formula	space group	theory	remark	result
IrRh2Ni2Al5	R3m	PBEsol	-	unit cell volume (hexagonal axes) 381.4 Å³; number of atoms in the cell 30
zinc-blende SiGe	F-43m	PBE	-	unit cell volume 175.3 Å³; number of formula units Z 4; volume per atom 21.91 Å³
hexagonal Pt2Si3	P6_3/mmc, hexagonal	PBE	-	cell volume (10 atoms) 162.4 Å³; volume per atom 16.24 Å³
AuNb29N50	Amm2	r2SCAN	-	volume of the conventional unit cell 2075 Å³; number of atoms in the cell 160; volume per atom 12.97 Å³
cubic LaRhGe	P2_13, cubic	r2SCAN	-	unit cell volume (Z = 4) 272.6 Å³
tetragonal Zr3Pd5	P4/mmm, tetragonal	PET-MAD-S 1.6 (machine-learned potential)	-	cell volume (Z = 1) 141.0 Å³
CaB2O4	I-4	r2SCAN	-	unit cell volume (14 atoms) 132.2 Å³
Hf4Zr2MnZn5	Cm	r2SCAN	-	unit cell volume 420.9 Å³; number of atoms in the cell 24
P-AuBr	-	PET-OMat-S+D3(BJ) (machine-learned potential)	-	unit cell volume 217.5 Å³; number of atoms in the cell 8
hexagonal Hf3RhCo2Al3	P-62m, hexagonal	r2SCAN	-	unit cell volume (9 atoms) 141.8 Å³
rhombohedral TlLaTe2	R3m, rhombohedral	r2SCAN	-	conventional cell volume (hexagonal axes, 12 atoms) 466.4 Å³
FeCo2	Cmmm	PBEsol	not the ground state	unit cell volume (Z = 2) 61.32 Å³
hexagonal Ga3V3N8	P-6, hexagonal	PET-OMat-S (machine-learned potential)	-	unit cell volume (Z = 1) 184.1 Å³; volume per atom 13.15 Å³
Sc2PS	Pmmn	r2SCAN	-	cell volume 146.3 Å³; number of atoms in the cell 8; volume per atom 18.29 Å³
monoclinic MgCuF4	P2_1/c, monoclinic	PBE0	-	volume of the unit cell 135.3 Å³; number of formula units Z 2
VPdAu	C2	r2SCAN	-	unit cell volume (12 atoms) 185.5 Å³
hexagonal SmRh3B2	P6/mmm, hexagonal	PBE	-	cell volume V (6 atoms) 80.82 Å³
Sn4Ge8SeS3Te8	P3m1	PBE	-	volume of the conventional unit cell (Z = 1) 666.7 Å³; volume per atom 27.78 Å³
monoclinic Cu2TaO3	P2, monoclinic	r2SCAN	-	unit-cell volume 940.3 Å³; number of formula units Z 12
tetragonal V5B2As	I4/mcm, tetragonal	r2SCAN	-	unit cell volume 358.7 Å³; number of atoms in the cell 32
rhombohedral SrMo6S8	R-3, rhombohedral	r2SCAN	-	volume of the unit cell (hexagonal axes, Z = 3) 873.5 Å³
tetragonal Sr2HfTiO6	I4/m, tetragonal	PBEsol	-	volume of the conventional unit cell 252.5 Å³; number of formula units Z 2
tetragonal AuGaS2	P4_2/m, tetragonal	r2SCAN	-	volume of the unit cell 228.6 Å³; number of atoms in the cell 8; volume per atom 28.58 Å³
cubic Ti2MoIr	Fm-3m, cubic	PET-OMAD-S (machine-learned potential)	-	cell volume V 235.6 Å³; number of formula units Z 4